First-principles data

AlLa2Si [Pmc21]; PBEsol (remark: without LO-TO splitting); highest zone-center phonon: 332 cm-1
As2BaMg2O8 [R-3]; r²SCAN+D4 (remark: without LO-TO splitting); highest zone-center phonon: 913 cm-1